{"formula": "TiPtNiZn", "sg": "F222", "xc": "HSE06 hybrid DFT", "theoretical electronic band gap [eV]": 0.0}
{"formula": "Sc2Co3Ga", "sg": "P6_3/mmc, No. 194", "case": "(0001) facet", "xc": "r2SCAN meta-GGA", "surface energy per unit area [J/m2]": 1.8}
{"formula": "Mg4Rh2AgAu", "sg": "R-3m", "xc": "r2SCAN meta-GGA", "density of electronic states at ε_F [per eV per atom]": 0.43}
{"formula": "Gd4C2Br3", "sg": "Pnma, No. 62", "xc": "HSE06 hybrid DFT", "theoretical electronic band gap [eV]": 0.0}
{"formula": "AgOF", "sg": "P-1, No. 2", "xc": "r2SCAN meta-GGA", "elastic tensor component C44 [GPa]": 4.1, "elastic tensor component C55 [GPa]": 2.2, "elastic tensor component C66 [GPa]": 7.6, "elastic tensor component C14 [GPa]": 3.4, "elastic tensor component C15 [GPa]": 4.0, "elastic tensor component C16 [GPa]": -0.9}
{"formula": "Sr2SiO4", "sg": "P21/m", "xc": "r2SCAN+rVV10", "average volume per atom [A^3/atom]": 15}
{"formula": "Cu2HfTe3", "sg": "C2/m", "case": "self-trapped hole", "xc": "r2SCAN meta-GGA", "remark": "no self-trapped carrier was found", "polaron stabilization energy [eV]": 0.00}
{"formula": "Fm-3m TiN(100) on Pbcn MgTe2O5(010)", "xc": "r2SCAN+rVV10 with HSE06 band edges", "remark": "this method failed a lab check: a barrier's change between two metals on one substrate", "electron injection barrier [eV]": 1.59, "hole injection barrier [eV]": 1.69}
{"formula": "P2O3F4", "sg": "Pcca, No. 54", "case": "(010) facet", "xc": "r2SCAN+rVV10", "surface energy per unit area [J/m2]": 0.1}
{"formula": "Zr3Zn4In2", "sg": "C2/m, No. 12", "xc": "r2SCAN meta-GGA", "mean net atomic charge of Zr from Bader analysis [e]": 1.24, "mean net atomic charge of Zn from Bader analysis [e]": -0.55, "mean net atomic charge of In from Bader analysis [e]": -0.76}
{"formula": "2D heterostructure GeI2/BiITe", "xc": "r2SCAN+rVV10 with HSE06 band edges", "remark": "this method failed a lab check: barrier for holes", "valence-band offset (bottom layer minus the top layer) [eV]": 0.498}
{"formula": "AgNiTc2O8", "sg": "C2/m, No. 12", "xc": "HSE06 hybrid DFT", "theoretical single-spin-channel band gap [eV]": 3.13}